TiVO4 [I-4m2] / PBEsol / net moment: 0.94 μB/formula unit
BaCu2O4 [Fmmm] / r²SCAN+U / net moment: 0.00 μB/formula unit
K13Sr6O6 [P4/mmm] / r2SCAN / net moment: 0.00 μB/formula unit
Si2(CN2)N2 [Aea2] / r²SCAN+rVV10 / net moment: 0.00 μB/formula unit
Ti2CrIr [Fm-3m] / PBEsol / net moment: 0.57 μB/formula unit
YIn3Np2Te6 [C2/m] / r²SCAN+rVV10 / net moment: 0.00 μB/formula unit
TlY5Te5 [Cm] / r2SCAN / net moment: 0.00 μB/formula unit
Ba3NiFe2O9 [P63mc] / r2SCAN / net moment: 8.00 μB/formula unit
RhAgF6 [R-3] / r2SCAN / net moment: 2.0 μB/formula unit
TiVFeCo [F-43m] / r2SCAN (remark: another spin order may be lower) / net moment: 1.75 μB/formula unit
NaHgAs [P4/nmm] / r2SCAN / net moment: 0.00 μB/formula unit
Li2BeGeO4 [C2221] / r²SCAN+rVV10 / net moment: 0.00 μB/formula unit
Pb2NiF6 [P-3] / SCAN0 / net moment: 2.00 μB/formula unit
CaZn2As2 [P-3m1] / HSEsol / net moment: 0.00 μB/formula unit
Nb2FeC2 [P4/mbm] / PBE / net moment: 0.00 μB/formula unit
LiPF6 [P-31c] / r2SCAN / net moment: 0.00 μB/formula unit
MnV4O5 [P21/m] / r²SCAN+U / net moment: 0.00 μB/formula unit
Ti5Ga3 [I4/mcm] / HSE06 (remark: other calculations of this phase find no net moment) / net moment: 3.55 μB/formula unit
HfMoNi2Ge4 [P4mm] / PBEsol / net moment: 0.22 μB/formula unit
AuZn [P63/mmc] / PBE / net moment: 0.00 μB/formula unit
Mn2Pd3CuIn2 [R3m] / r2SCAN / net moment: 8.82 μB/formula unit
MgBeNH [R-3m] / rev-vdW-DF2 / net moment: 0.00 μB/formula unit
CrCu3 [Pm-3m] / r2SCAN (remark: not the ground state) / net moment: 4.38 μB/formula unit
Y2Cr3Sn5 [P4/mmm] / r2SCAN (remark: the magnetic order is undecided) / net moment: 4.86 μB/formula unit